formula & space group & theory & result \\
\hline
triclinic C$_{14}$H$_{20}$N$_{6}$O$_{8}$S$_{2}$Zn & P-1 & r²SCAN+rVV10 & mean Bader charge (Zn) 1.41 e; mean Bader charge (C) 0.43 e; mean Bader charge (O) -1.23 e; mean Bader charge (N) -0.97 e; mean Bader charge (H) 0.41 e; mean Bader charge (S) -0.02 e \\
orthorhombic Bi$_{3}$B$_{5}$O$_{12}$ & Pnma & r²SCAN+rVV10 & mean Bader charge (Bi) 2.03 e; mean Bader charge (B) 2.43 e; mean Bader charge (O) -1.52 e \\
tetragonal Ca$_{2}$LaAu$_{2}$ & P4/mbm & r2SCAN meta-GGA & mean Bader charge (Ca) 1.35 e; mean Bader charge (La) 0.74 e; mean Bader charge (Au) -1.72 e \\
triclinic C$_{9}$H$_{10}$N$_{6}$O$_{9}$Zn & P-1 & r²SCAN+rVV10 & mean Bader charge (Zn) 1.39 e; mean Bader charge (C) 0.45 e; mean Bader charge (O) -0.79 e; mean Bader charge (N) -0.19 e; mean Bader charge (H) 0.29 e \\
K2SrMgSb2 & Pmc21 & r²SCAN+rVV10 & mean Bader charge (K) 0.72 e; mean Bader charge (Sr) 1.39 e; mean Bader charge (Mg) 1.48 e; mean Bader charge (Sb) -2.16 e \\
rhombohedral SrNiPt$_{2}$Ga$_{4}$ & R-3m & r2SCAN meta-GGA & mean Bader charge (Sr) 1.38 e; mean Bader charge (Ni) -0.12 e; mean Bader charge (Pt) -1.32 e; mean Bader charge (Ga) 0.34 e \\
monoclinic C$_{12}$H$_{14}$CdCl$_{4}$N$_{2}$ & P2$_{1}$/c & r²SCAN+rVV10 & mean Bader charge (N) -1.19 e; mean Bader charge (H) 0.25 e; mean Bader charge (Cd) 1.22 e; mean Bader charge (C) 0.03 e; mean Bader charge (Cl) -0.70 e \\
rhombohedral Sc$_{3}$ZrPd$_{4}$ & R-3m & r2SCAN meta-GGA & mean Bader charge (Sc) 1.60 e; mean Bader charge (Zr) 1.62 e; mean Bader charge (Pd) -1.60 e \\
Ra2AmIrO6 & Fm-3m & r2SCAN meta-GGA & mean Bader charge (Ra) 1.62 e; mean Bader charge (Am) 2.10 e; mean Bader charge (Ir) 1.88 e; mean Bader charge (O) -1.20 e \\
MgPd6As4 & P-6m2 & r2SCAN meta-GGA & mean Bader charge (Mg) 1.63 e; mean Bader charge (Pd) -0.15 e; mean Bader charge (As) -0.18 e \\
orthorhombic Y$_{3}$Co$_{2}$Si$_{7}$ & Cmmm & r2SCAN meta-GGA & mean Bader charge (Y) 1.62 e; mean Bader charge (Co) -1.11 e; mean Bader charge (Si) -0.38 e \\
orthorhombic Ca$_{3}$Zn$_{2}$Sn$_{3}$ & Cmcm & r2SCAN meta-GGA & mean Bader charge (Ca) 1.36 e; mean Bader charge (Zn) -0.32 e; mean Bader charge (Sn) -1.15 e \\
tetragonal Y$_{3}$Pt$_{12}$Sb & P4/mmm & r2SCAN meta-GGA & mean Bader charge (Y) 1.81 e; mean Bader charge (Pt) -0.54 e; mean Bader charge (Sb) 1.06 e \\
monoclinic MgFeW$_{2}$N$_{4}$ & P2$_{1}$/m & r2SCAN meta-GGA & mean Bader charge (Mg) 1.71 e; mean Bader charge (Fe) 1.21 e; mean Bader charge (W) 1.82 e; mean Bader charge (N) -1.64 e \\
LaMgGaGe2 & P3m1 & r2SCAN meta-GGA & mean Bader charge (La) 1.52 e; mean Bader charge (Mg) 1.56 e; mean Bader charge (Ga) 0.08 e; mean Bader charge (Ge) -1.58 e \\
Ca8InN4 & I4/m & r2SCAN meta-GGA & mean Bader charge (Ca) 1.31 e; mean Bader charge (In) -2.09 e; mean Bader charge (N) -2.10 e \\